{"compound": "monoclinic yttrium orthoborate", "method": "DFT-r2SCAN", "electronic dielectric constant": 3.35, "ionic dielectric constant ε_ion": 8.13, "refractive index n": 1.83, "birefringence Δn": 0.016, "sub-bandgap reflectance": 0.086, "αe [Å³ per formula unit]": 5.71}
{"compound": "YbP2N4", "space_group": "Cc", "method": "DFT-r2SCAN", "distance to the convex hull [meV per atom]": 0.0, "cohesive energy of the solid [eV atom⁻¹]": 4.92, "calculated density [g/cm³]": 5.99, "formation energy E_f calculated with spin–orbit coupling (SOC) [eV atom⁻¹]": -0.919}
{"compound": "LaFe₂Ga", "space_group": "P6₃/mmc", "system": "in the unit cell of LaFe₂Si", "method": "PET-OMat-S (machine-learned potential)", "B0 [GPa]": 115}
{"compound": "Cd2TeS", "space_group": "P-4m2", "method": "DFT-HSE06", "calculated direct band gap [eV]": 1.38, "calculated electronic band gap Eg with SOC included [eV]": 1.15, "calculated lowest direct energy gap with spin–orbit effects [eV]": 1.15}
{"compound": "Ca₂PdCu", "space_group": "P2₁/m", "method": "DFT-r2SCAN", "cell volume per atom [A^3/atom]": 23.5}
{"compound": "Ba₂SiS₄ (barium orthothiosilicate)", "space_group": "Pnma", "method": "r2SCAN+rVV10 and r2SCAN", "conduction-band Fröhlich electron–phonon coupling constant": 3.13, "electron polaron binding energy [meV]": 78, "mean energy of the longitudinal polar phonons [meV]": 24}
{"compound": "PtIn", "space_group": "C2/m", "method": "DFT-r2SCAN", "G [GPa]": 49, "Young's modulus [GPa]": 131}
{"compound": "La₂ScAl₃", "space_group": "R3̄m", "method": "DFT-r2SCAN", "B0 [GPa]": 61}
{"compound": "Tl₃Pb₂NpS₆", "space_group": "C2/m", "method": "r2SCAN+rVV10", "spacing between the uppermost valence band and the next one of like spin [eV]": 0.03}
{"compound": "MnRu₂Sn", "space_group": "Fm3̄m", "method": "DFT-PBEsol", "remark": "not the ground state", "frequency of the lowest Γ-point optical mode (negative values denote imaginary frequencies) [cm^-1]": 181.9}
{"compound": "HfZrO₄ (hafnium zirconate)", "space_group": "Pc", "system": "W–Al complex (W_{Hf}–Al_{Hf}), chemically ordered alloy", "method": "DFT-r2SCAN", "metastable transition level ε(2-/3-) measured from the VBM [eV]": 4.26}
{"compound": "CuInS₂ (110) [I4̄2d]/LaOF (100) [P4/nmm] heterostructure", "method": "r2SCAN+rVV10 with HSE06 band edges", "Ev(CuInS₂) - Ev(LaOF) [eV]": 2.47, "Ec(CuInS₂) - Ec(LaOF) [eV]": -2.74}